Simulation summary

DFT (PBEsol) predicts that Ge1 Lu2 Mg1 O6 (R3) (using the MgIn2GeO6 cell parameters) has a lowest optical phonon at the zone centre (negative if imaginary) of 126.4 cm⁻¹, a mean electronic relative permittivity of 4.152, a long-wavelength refractive index (mean over directions) of 2.038 and a birefringence (extraordinary less ordinary index) of -0.032. r2SCAN+rVV10 predicts that a neutral Te vacancy (next to 2 Hf and 1 Zr) in HfZrSe3Te (Pm) (24-atom cell) (remark: doubtful: the moment doesn't fit the electron count, so bands are partly filled on this k-mesh) has a theoretical gap between filled and empty levels of 0.000 eV. r2SCAN+rVV10 predicts that KAlSnS4 (I-4) has a mean Bader basin volume (K) of 20.4 Å³, a mean Bader basin volume (Al) of 5.8 Å³, a mean Bader basin volume (Sn) of 18.1 Å³ and a mean Bader basin volume (S) of 35.7 Å³. r2SCAN+D4 predicts that yttrium tritelluride (Cmcm) has a barrier to sliding of 3.31 meV/Å² and a barrier to sliding, at the harder gap if there are two of 3.31 meV/Å². r2SCAN meta-GGA predicts that Ca6Al2NF (Fm-3m) has a field gradient Vzz (Ca) of -2.42 ×10²¹ V/m², a field gradient's asymmetry (Ca) of 0.00, a quadrupole coupling size (Ca) of 2.39 MHz, a highest NQR line (Ca) of 0.511 MHz, a field gradient Vzz (Al) of 0.00 ×10²¹ V/m² and a field gradient Vzz (N) of 0.00 ×10²¹ V/m². HSE06 hybrid DFT gives Ba1 S3 Sr2 (Immm) a theoretical band gap of 3.28 eV. DFT (PBEsol) gives the (100) surface of Co5 Ga2 Mn1 (I4/mmm) (film thickness 4.0 Å) a mean distance to the nearest neighbour of 2.349 Å, a distance between the film's outermost nuclei of 2.720 Å and a shortest distance between two atoms of 2.260 Å. r2SCAN+rVV10 gives Mg4ZnS5 (I4/m) a density of 3.12 g/cm³, an energy above competing phases of 64 meV/atom and a cohesive energy of 3.92 eV/atom. r2SCAN+rVV10 gives LiTlTeSe3 (Cmcm) an electrons per atom (filled shells, Tl 6s) of 1.9, a band centre from the Fermi level (filled shells, Tl 6s) of -4.42 eV, an electrons per atom (filled shells, Tl 6p) of 1.0, an electrons per atom (filled shells, Te 5s) of 1.9, a band centre from the Fermi level (filled shells, Te 5s) of -11.44 eV and an electrons per atom (filled shells, Te 5p) of 3.2. r2SCAN+U gives Cr2Ti3GeO11 (P-1) a density of 4.78 g/cm³ and an energy above competing phases of 20 meV/atom. r2SCAN+U gives the (001) surface of F1 Fe1 O3 Se1 (P2_1/c) (O-terminated, with Se beneath) an outer atoms move out from slab middle (O) of -0.99 Å. DFT (PBEsol) gives rhombohedral BTO a formation energy of -3.26 eV per atom. Experiment gives BaTiO3 (P4mm) a formation enthalpy of -1659.8 kJ/mol, or -3.4405 eV/atom (298 K).